Computed values

cubic Si (111) covered by body-centered tetragonal In (101) was studied in r2SCAN+rVV10, where its shortest interfacial contact distance equals 2.70 angstrom.
Mg5CoO6 (C2/m, monoclinic) was studied in r2SCAN+U (remark: without LO-TO splitting), where its highest Γ-point phonon frequency equals 578 cm-1.
Within r2SCAN, TiTaN (P3m1, trigonal) is found to have a maximum phonon energy of 73 meV.
Nb4AlC2 (Cmcm) was studied in r2SCAN+rVV10, where its theoretical density equals 7.18 g/cm3, its energy above the convex hull of competing phases equals 47 meV atom⁻¹, its energy of cohesion equals 7.17 eV/atom and its density of states at the Fermi level equals 0.41 per eV per atom.
Cs3ScU2Se6 (C2/m, monoclinic) was studied in r2SCAN+rVV10, where its DOS(E_F) equals 0.073 per eV per atom.
Within r2SCAN, La4PdO7 (C2/m) is found to have a 5d orbital population per La atom (occupied states) of 1.2, an occupied La 5d band center relative to the valence band maximum of -2.55 eV, a 4f orbital population per La atom (occupied states) of 0.2, an occupied La 4f band center relative to the valence band maximum of -1.66 eV, a 4d orbital population per Pd atom (occupied states) of 8.5 and an occupied Pd 4d band center relative to the valence band maximum of -2.41 eV.
Within r2SCANh, tetragonal barium tungstate is found to have a static dielectric constant κ of 8.5. In the lab, BaWO4 (I41/a) shows a static permittivity of 8.1 (scheelite, ceramic, microwave frequency).
Co4RhS8 (C2/m, monoclinic) was studied in r2SCAN, where its L* equals 73, its CIE 1976 a* coordinate equals 1, its CIE b* equals 2 and its C* equals 2.
Within r2SCAN, Y4Ni3Pd (Pm) is found to have a width of the photon-energy range with hyperbolic dispersion of 0.00 eV and an average interband ε₂ between 800 and 2500 nm of 38.
Within r2SCAN, the (0001) surface of Hf5CuBi3 (P63/mcm) is found to have a γ_surf of 1.28 J m-2.
Within r2SCAN+rVV10, Rb3K4O2I3 (Immm, orthorhombic) is found to have a 5p orbital population per I atom (occupied states) of 5.7 and an occupied I 5p band center relative to the valence band maximum of -3.81 eV.
Within r2SCAN, Hf3TiRh4 (P4/mmm, tetragonal) is found to have a DOS at E_F with SOC of 0.89 per eV per atom and an atomisation energy per atom including spin-orbit effects of 6.31 eV/atom.